According to r²SCAN, HfPtGa (P-62m, no. 189) has a convex hull distance ΔE_hull of 12 meV per atom, a cohesion energy of 5.99 eV per atom, a total density of states (TDOS) at EF of 0.18 per eV per atom, an unrenormalized Sommerfeld coefficient γ0 of 1.29 mJ/(mol K²), a density ρ of 14.21 g cm⁻³ and a heat of formation with spin-orbit effects included of -1.033 eV per atom.
At the r²SCAN level, CsSc5S8 (C2/m, no. 12) shows a vibrational entropy at 50 K of 38 J/(mol K), a vibrational entropy at 100 K of 118 J/(mol K), a vibrational entropy at 200 K of 280 J/(mol K), a vibrational entropy at 298 K of 399 J/(mol K), a vibrational entropy at 600 K of 630 J/(mol K) and a vibrational entropy at 1000 K of 806 J/(mol K).
In experiments on LiCl (Fm-3m), the linear thermal expansion coefficient is 44.76 10⁻⁶/K (cubic, X-ray lattice constants), the Grüneisen parameter is 1.809 (rock salt, 295 K, from measured expansion, bulk modulus and Cp, ultrasonic pulse), the heat capacity is 47.99 J/(mol K) (298 K) and the standard entropy is 59.3 J/(mol K) (powder, 298.15 K, low-temperature calorimetry). At the PET-OMAD-S (machine-learned potential) level, rocksalt lithium chloride (LiCl) shows an average linear thermal expansion coefficient at 300 K of 46.29 10⁻⁶/K, a macroscopic Grüneisen parameter at 300 K of 2.059, a CP(T = 300 K) of 49.90 J/(mol K) and an entropy at 298.15 K of 58.22 J/(mol K).
According to r²SCAN, TaFe2Ru (F-43m, no. 216) has a convex hull distance ΔE_hull of 66 meV per atom, a cohesion energy of 6.04 eV per atom, a total density of states (TDOS) at EF of 0.28 per eV per atom, an unrenormalized Sommerfeld coefficient γ0 of 2.60 mJ/(mol K²), a density ρ of 11.88 g cm⁻³ and a heat of formation with spin-orbit effects included of -0.155 eV per atom.
According to PET-MAD, by thermodynamic integration, Ti3SiN (Cmcm, no. 63) has a melting temperature from a universal interatomic potential of 2645 K, a heat of fusion by a universal potential of 233.5 kJ/mol and a volume change on melting (universal potential) of 9.5 %.
At the GGA-PBEsol level, TaWTiRu (F-43m, no. 216) shows a softest optical mode frequency at q = 0 (negative if unstable) of 159.3 cm⁻¹, an average linear thermal expansion coefficient at 300 K of 6.458 10⁻⁶/K, a macroscopic Grüneisen parameter at 300 K of 1.871, a CP(T = 300 K) of 95.64 J/(mol K) and an entropy at 298.15 K of 126.08 J/(mol K).
At the PBEsol+DMFT level, Ta5Mo (Cmmm, no. 65) (under an applied pressure of 16 GPa) shows an electronic heat capacity coefficient of 14.802 mJ/(mol K²).
According to r2SCAN, harmonic, at constant volume, double perovskite strontium aluminum tantalate (Sr2AlTaO6) has a constant-volume heat capacity at 298 K (r2SCAN, harmonic approximation) of 192 J/(mol K).
According to r2SCAN+rVV10, BaMgSnSb2 (Cmc21, no. 36) has a vibrational entropy at 50 K of 42.5 J/(mol K), a vibrational entropy at 100 K of 100.5 J/(mol K), a vibrational entropy at 200 K of 176.5 J/(mol K), a vibrational entropy at 298 K of 224.0 J/(mol K), a vibrational entropy at 600 K of 310.0 J/(mol K) and a vibrational entropy at 1000 K of 373.0 J/(mol K).
According to r2SCAN+rVV10, PaPuBr6 (C2/m, no. 12) has a convex hull distance ΔE_hull of 58 meV per atom, a cohesion energy of 4.16 eV per atom, a total density of states (TDOS) at EF of 0.48 per eV per atom, an unrenormalized Sommerfeld coefficient γ0 of 9.12 mJ/(mol K²), a density ρ of 5.51 g cm⁻³ and a heat of formation with spin-orbit effects included of -1.696 eV per atom.
At the r2SCAN+rVV10 level, Sn3As4 (P-43m, no. 215) shows a vibrational entropy at 50 K of 42.7 J/(mol K), a vibrational entropy at 100 K of 107.1 J/(mol K), a vibrational entropy at 200 K of 205.1 J/(mol K), a vibrational entropy at 298 K of 270.2 J/(mol K), a vibrational entropy at 600 K of 389.2 J/(mol K) and a vibrational entropy at 1000 K of 477.4 J/(mol K).
According to r2SCAN+rVV10, Ba8Rh2Pt (C2/m) has a convex hull distance ΔE_hull of 40 meV per atom, a cohesion energy of 3.52 eV per atom, a total density of states (TDOS) at EF of 0.68 per eV per atom, an unrenormalized Sommerfeld coefficient γ0 of 17.6 mJ/(mol K²), a density ρ of 4.89 g cm⁻³ and a heat of formation with spin-orbit effects included of -0.266 eV per atom.
According to PBEsol+DMFT, TiAg2Au (I4/mmm, no. 139) has an electronic heat capacity coefficient of 15.924 mJ/(mol K²).
According to r²SCAN, MgZn3Se4 (I-42m, no. 121) has a constant-volume heat capacity at 50 K of 64.0 J/(mol K), a constant-volume heat capacity at 100 K of 128.0 J/(mol K), a constant-volume heat capacity at 200 K of 175.2 J/(mol K), a constant-volume heat capacity at 298 K of 188.0 J/(mol K), a constant-volume heat capacity at 600 K of 196.8 J/(mol K) and a constant-volume heat capacity at 1000 K of 198.4 J/(mol K).
At the r²SCAN level, Zr2IrGa3 (Cm, no. 8) shows a convex hull distance ΔE_hull of 59 meV per atom, a cohesion energy of 5.23 eV per atom, a total density of states (TDOS) at EF of 0.54 per eV per atom, an unrenormalized Sommerfeld coefficient γ0 of 7.62 mJ/(mol K²), a density ρ of 9.30 g cm⁻³ and a heat of formation with spin-orbit effects included of -0.732 eV per atom.
At the r²SCAN level, Ba2AgZn3In4 (P-4m2, no. 115) shows a convex hull distance ΔE_hull of 55 meV per atom, a cohesion energy of 2.48 eV per atom, a total density of states (TDOS) at EF of 0.46 per eV per atom, an unrenormalized Sommerfeld coefficient γ0 of 10.9 mJ/(mol K²) and a density ρ of 6.65 g cm⁻³.
At the r²SCAN level, AgMnSnS4 (Imma, no. 74) shows a vibrational entropy at 50 K of 26.6 J/(mol K), a vibrational entropy at 100 K of 74.9 J/(mol K), a vibrational entropy at 200 K of 160.3 J/(mol K), a vibrational entropy at 298 K of 221.2 J/(mol K), a vibrational entropy at 600 K of 337.4 J/(mol K) and a vibrational entropy at 1000 K of 425.6 J/(mol K).
At the r²SCAN level, Cu4ZnSi (Cmcm, no. 63) shows a convex hull distance ΔE_hull of 99 meV per atom, a cohesion energy of 3.61 eV per atom, a total density of states (TDOS) at EF of 0.32 per eV per atom, an unrenormalized Sommerfeld coefficient γ0 of 4.50 mJ/(mol K²) and a density ρ of 7.55 g cm⁻³.
According to PBEsol+DMFT, ReNi2 (Cmcm, no. 63) has an electronic heat capacity coefficient of 5.283 mJ/(mol K²).
At the r²SCAN level, YIrAs (I41md, no. 109) shows a convex hull distance ΔE_hull of 97 meV per atom, a cohesion energy of 5.82 eV per atom, a total density of states (TDOS) at EF of 0.42 per eV per atom, an unrenormalized Sommerfeld coefficient γ0 of 2.97 mJ/(mol K²), a density ρ of 9.82 g cm⁻³ and a heat of formation with spin-orbit effects included of -1.103 eV per atom.
According to PBEsol+DMFT, HfTiAs (I4/mmm, no. 139) (1:1 superlattice) has an electronic heat capacity coefficient of 8.196 mJ/(mol K²).
According to PBEsol+DMFT, the (010) nickel arsenide sulfide surface (NiAsS) (Pca21, no. 29) (thickness t = 11.2 Å) has an electronic heat capacity coefficient of 6.111 mJ/(mol K²).
According to r²SCAN, BaRhAl2 (Pnma, no. 62) has a convex hull distance ΔE_hull of 133 meV per atom, a cohesion energy of 4.25 eV per atom, a total density of states (TDOS) at EF of 0.65 per eV per atom, an unrenormalized Sommerfeld coefficient γ0 of 6.12 mJ/(mol K²) and a density ρ of 5.37 g cm⁻³.
At the r2SCAN+rVV10 level, Ba6Sb2PSe (P21/c) shows a convex hull distance ΔE_hull of 75 meV per atom, a cohesion energy of 3.93 eV per atom, a total density of states (TDOS) at EF of 0.33 per eV per atom, an unrenormalized Sommerfeld coefficient γ0 of 7.9 mJ/(mol K²), a density ρ of 4.62 g cm⁻³ and a heat of formation with spin-orbit effects included of -1.411 eV per atom.